Calculated properties

r2SCAN predicts that CaGe2Ru2Sr (space group P4mm, tetragonal) has an absorption of a small sphere in water (400 to 700 nm) of 17 μm²/μm³ and an absorption of a small sphere in water (700 to 1350 nm) of 6.0 μm²/μm³. r2SCAN predicts that Ni2AuSn2Sb2 (space group R-3m) has an absorption of a small sphere in water (400 to 700 nm) of 12 μm²/μm³ and an absorption of a small sphere in water (700 to 1350 nm) of 4.3 μm²/μm³. r2SCAN gives CS5Zr5 (space group C2/m, monoclinic) an absorption of a small sphere in water (400 to 700 nm) of 27 μm²/μm³ and an absorption of a small sphere in water (700 to 1350 nm) of 4.6 μm²/μm³. r2SCAN predicts that Eu3N6Ta2 (space group I4/mmm, tetragonal) has an absorption of a small sphere in water (400 to 700 nm) of 7.5 μm²/μm³ and an absorption of a small sphere in water (700 to 1350 nm) of 3.8 μm²/μm³. r2SCAN predicts that GaNi7Si2 (space group I4/mmm, tetragonal) has an absorption of a small sphere in water (400 to 700 nm) of 21 μm²/μm³ and an absorption of a small sphere in water (700 to 1350 nm) of 3.9 μm²/μm³. r2SCAN gives Ba2AgZn (space group P4/mmm) an absorption of a small sphere in water (400 to 700 nm) of 30 μm²/μm³ and an absorption of a small sphere in water (700 to 1350 nm) of 11 μm²/μm³. r²SCAN+rVV10 predicts that PdSr2Zn (space group R3m, rhombohedral) has an absorption of a small sphere in water (400 to 700 nm) of 48 μm²/μm³ and an absorption of a small sphere in water (700 to 1350 nm) of 8.7 μm²/μm³. r2SCAN gives CuPd2Sr2 (space group Immm, orthorhombic) an absorption of a small sphere in water (400 to 700 nm) of 23 μm²/μm³ and an absorption of a small sphere in water (700 to 1350 nm) of 8.9 μm²/μm³. r2SCAN predicts that GeHf2Nb (space group P4/mmm, tetragonal) has an absorption of a small sphere in water (400 to 700 nm) of 12 μm²/μm³ and an absorption of a small sphere in water (700 to 1350 nm) of 5.0 μm²/μm³. r2SCAN predicts that MgPd6Cu5 (space group Immm) has an absorption of a small sphere in water (400 to 700 nm) of 19 μm²/μm³ and an absorption of a small sphere in water (700 to 1350 nm) of 5.1 μm²/μm³. r2SCAN gives AgGe2Se4Sn (space group Fmm2, orthorhombic) an absorption of a small sphere in water (400 to 700 nm) of 9.6 μm²/μm³ and an absorption of a small sphere in water (700 to 1350 nm) of 4.1 μm²/μm³. r2SCAN gives B6CrSc2 (space group Pbam, orthorhombic) an absorption of a small sphere in water (400 to 700 nm) of 13 μm²/μm³ and an absorption of a small sphere in water (700 to 1350 nm) of 5.4 μm²/μm³. r2SCAN gives Y3In (space group P63/mmc) an absorption of a small sphere in water (400 to 700 nm) of 21 μm²/μm³ and an absorption of a small sphere in water (700 to 1350 nm) of 5.7 μm²/μm³. r2SCAN gives MgNi4Sn3Y2 (space group P-4m2, tetragonal) an absorption of a small sphere in water (400 to 700 nm) of 22 μm²/μm³ and an absorption of a small sphere in water (700 to 1350 nm) of 7.2 μm²/μm³. r2SCAN gives CaFe3Si2 (space group P63/mmc, hexagonal) an absorption of a small sphere in water (400 to 700 nm) of 21 μm²/μm³ and an absorption of a small sphere in water (700 to 1350 nm) of 5.7 μm²/μm³. r2SCAN predicts that IrPd3Sc2Sn4 (space group P-4m2, tetragonal) has an absorption of a small sphere in water (400 to 700 nm) of 19 μm²/μm³ and an absorption of a small sphere in water (700 to 1350 nm) of 4.7 μm²/μm³.